DFT results

defect chalcopyrite CdIn2Te4
functional: revTPSS
unit cell volume (14 atoms): 499.1 Å³

monoclinic Ba2HgS2Br2 in C2/m, #12
functional: SevenNet-0 (machine-learned potential)
cell volume: 585.3 Å³
number of formula units Z: 2

V7Ir3Pt18 in P-3m1
functional: PBE
unit cell volume: 416.6 Å³
number of atoms in the cell: 28

monoclinic VW2S4 in C2/m, #12
functional: r2SCAN
volume of the unit cell: 231.9 Å³
number of atoms in the cell: 14

monoclinic Zr5Mo in C2/m, #12
functional: r2SCAN
unit cell volume: 262.0 Å³
number of atoms in the cell: 12
volume per atom: 21.83 Å³

hexagonal BaHOCl in P63mc, #186
functional: SG4
volume of the unit cell (8 atoms): 171.1 Å³
volume per atom: 21.39 Å³

zircon-type HfSiO4
functional: HSE06
conventional cell volume (Z = 4): 255.9 Å³
volume per atom: 10.66 Å³

rhombohedral Y2ScGaN4 in R3m, #160
functional: PBEsol
unit cell volume (hexagonal axes): 294.5 Å³
number of formula units Z: 3